kagome FeGe, uniaxially strained by -3.6% along [1$\bar{1}$00], zero transverse strain
functional: DFT-r2SCAN
lowest optical phonon at the zone centre (negative if imaginary): 114.1 cm⁻¹